Calculated properties

| crystal | space group | functional | average volume per atom [Å³ per atom] |
|---|---|---|---|
| manganese disilicide | I4/mmm, #139 | DFT-r2SCAN | 11.6 |